Calculated properties

Formula & Space group & System & Theory & Remark & Result \\
\hline
C8H9F8N4NiP & P4/nmm, #129 & - & r²SCAN+rVV10 & - & shortest C–H distance 1.08 Å; shortest H–F distance 1.12 Å; shortest C–N distance 1.33 Å; shortest P–F distance 1.61 Å; shortest Ni–F distance 2.02 Å \\
Sb2Te(0001)/Cd2GeAs4(100) junction & - & - & r²SCAN+rVV10 & - & shortest interatomic distance across the interface 2.65 Å; interfacial dipole -0.63 eV \\
ordered Hg0.25Zn0.75S0.5Se0.5 & R3m, #160 & - & DFT-r2SCAN & - & volume per atom 22.6 Å3/atom \\
2D heterostructure BiITe/PtSSe & - & - & HSE06 with r²SCAN's spin-orbit shift & - & calculated energy gap of the bottom layer 2.11 eV; calculated energy gap of the top layer 1.17 eV \\
Ti3SnO & Pm-3m, #221 & double counting: fixed, bands: r2scan, kelvin: 600 & r²SCAN+DMFT at 600 K with a fixed double counting & - & magnetic-ion contribution to the states at the poorer edge of the DMFT gap (0 if there is no gap or a wide band sets it) 0.00 % \\
Ba3Tb2O5Cl2 & I4/mmm & - & SevenNet-l3i5 (machine-learned potential) & - & formation enthalpy -3.00 eV/atom \\
C8H8BrNSe2 & P21, #4 & - & HSE06+D3(BJ) & doubtful & harmonic average of the effective mass of holes over crystal directions 3.769 m0 \\
Sc6As3SeS2 & C2/m, #12 & - & DFT-r2SCAN & - & plasma frequency 4.34 eV; root-mean-square Fermi velocity 6.07 ×10⁵ m/s; ρλ 16.6 ×10⁻¹⁶ Ω m²; smallest intraband plasma frequency 4.09 eV; Drude plasma energy (maximum over directions) 4.71 eV; product of resistivity and electron mean free path along the most favourable axis 14.6 ×10⁻¹⁶ Ω m² \\
Ti3Te & Pm-3m & - & DFT-r2SCAN & - & volume per atom 17.7 Å3/atom \\
CaLa2Se4 & I-42d, #122 & - & r²SCAN+rVV10 & - & cV(298 K) 0.266 J g⁻¹ K⁻¹ \\
B19 MoRh & - & Mo 3d XPS peak, reference: molybdenum, in space group 229 & DFT-r2SCAN & - & binding energy EB (EF = 0) 227.47 eV; XPS chemical shift -0.43 eV; initial-state contribution to the binding energy shift -0.25 eV; core-hole screening contribution to the binding energy shift -0.18 eV \\
NiPdAs & P-62m, #189 & - & DFT-r2SCAN & - & median phonon energy weighted by contribution to the resistivity at 77 K 9.4 meV \\